Simulation summary

crystal	symmetry	method	remark	result
CaAg₂ZnF₈	#12	r²SCAN+D3(BJ)	-	cell volume V 340.0 Å³; number of atoms in the cell 24; volume per atom 14.17 Å³
Hf₄Ir₂Pd₂Sn₂SbAs	#160	r2SCAN	-	unit-cell volume (hexagonal axes) 737.3 Å³; number of formula units Z 3; volume per atom 20.48 Å³
Th₂Zn₁₇	#166	r2SCAN	-	volume of the unit cell (hexagonal axes, Z = 3) 909.1 Å³
Sc₂InGaN₄	#69	PET-OMAD-S (machine-learned potential)	-	cell volume V 713.4 Å³; number of atoms in the cell 64; volume per atom 11.15 Å³
SnO₂	#137	RPBE	-	unit cell volume (6 atoms) 74.53 Å³; volume per atom 12.42 Å³
KSn₂P₂	#194	r2SCAN	-	volume of the unit cell 264.7 Å³; number of atoms in the cell 10; volume per atom 26.47 Å³
Li₂Mo₂O₇	#5	r2SCAN	-	unit cell volume (Z = 2) 434.1 Å³; volume per atom 19.73 Å³
KAgO2	Cmcm	MACE-MPA-0 (machine-learned potential)	-	cell volume V 326.6 Å³; number of atoms in the cell 16
Na₆CrP₄	#186	r2SCAN	-	volume of the conventional unit cell (22 atoms) 490.6 Å³
Mg₂Sc₂S₃Te₂	#164	LDA	-	cell volume V (Z = 1) 222.5 Å³
LiO	#64	r2SCAN	-	volume of the conventional unit cell 135.9 Å³; number of atoms in the cell 16
Co₅NiCu₄	#156	HSE06	doubtful	unit cell volume (Z = 1) 117.0 Å³